When V_Al in monoclinic gallium aluminum nitride (GaAl7N8) (Cm) (4b site (0.33, 0.25, 0.17)) is calculated with r2SCAN with HSE06 band edges (remark: further charges may be stable), the unpaired electron count at charge -2 is 1 and the unpaired electron count at charge -3 is 0.00.